First-principles data

La5Ag4Al in P4/mmm by PBEsol => density of states within about 0.2 eV of the Fermi level 0.972 states/eV per atom
ZnCuIr2 in P4mm, uniaxially strained by -0.75% along [100] by vdW-DF2 => density of states within about 0.2 eV of the Fermi level 0.867 states/eV per atom, mean Fermi velocity 3.178 10⁵ m/s, energy relative to the unstrained cell 0.452 meV/atom, uniaxial stress, positive in tension -1.428 GPa
Co2CeP2 in I4/mmm by LDA => density of states within about 0.2 eV of the Fermi level 1.030 states/eV per atom, spin polarisation near the Fermi level -14.14 %, largest spin moment on one atom 0.592 μB
NiRhSc2 in P4/mmm, lattice fixed to that of Sc2RhPd by LDA => density of states within about 0.2 eV of the Fermi level 0.511 states/eV per atom, mean Fermi velocity 4.975 10⁵ m/s
Y2RuCo in Fm-3m, (110) surface, 9.4 Å film by HSE12s => density of states within about 0.2 eV of the Fermi level 0.577 states/eV per atom, spin polarisation near the Fermi level -18.35 %, largest spin moment on one atom 1.926 μB
Sn4Cd2La3 in C2/m by r²SCAN => density of states within about 0.2 eV of the Fermi level 0.448 states/eV per atom
(100)-oriented SnTiZr surface in P4/nmm, thickness t = 9.9 Å by r²SCAN+SOC => density of states within about 0.2 eV of the Fermi level 1.241 states/eV per atom
CoUSb in F-43m by PBEsol => density of states within about 0.2 eV of the Fermi level 1.910 states/eV per atom, mean Fermi velocity 0.715 10⁵ m/s, spin polarisation near the Fermi level 87.41 %, shear modulus (Hill average) 52.77 GPa, Young's modulus (Hill average) 139.8 GPa, elastic constant C11 269.3 GPa
InNi2Sc2 in P4/mbm by r²SCAN (remark: doubtful) => density of states within about 0.2 eV of the Fermi level 0.696 states/eV per atom
NbZrS3Te in P3m1 by LDA => density of states within about 0.2 eV of the Fermi level 0.620 states/eV per atom
Ga3Co4Mn in R-3m, -3.6% equibiaxial strain in (0001) by r²SCAN+rVV10 => density of states within about 0.2 eV of the Fermi level 0.506 states/eV per atom, spin polarisation near the Fermi level 36.71 %, largest spin moment on one atom 3.176 μB, energy relative to the unstrained cell 41.28 meV/atom, mean in-plane stress, positive in tension -16.50 GPa
cubic perovskite MoBaO3 in Pm-3m, (001) in-plane biaxial strain of +3.6%, no out-of-plane cell relaxation by PBEsol+U => density of states within about 0.2 eV of the Fermi level 0.424 states/eV per atom, energy relative to the unstrained cell 39.83 meV/atom, mean in-plane stress, positive in tension 12.77 GPa
W3Si4 in I4/mmm by AM05 => density of states within about 0.2 eV of the Fermi level 0.166 states/eV per atom
L12 TiNi3 in Pm-3m by MS1 => density of states within about 0.2 eV of the Fermi level 0.294 states/eV per atom, mean Fermi velocity 2.410 10⁵ m/s
Y3Rh in Pnma, (100) surface, 10.6 Å film by PBEsol => density of states within about 0.2 eV of the Fermi level 1.413 states/eV per atom
Al3Rh in P63/mmc by r²SCAN+rVV10 => density of states within about 0.2 eV of the Fermi level 0.170 states/eV per atom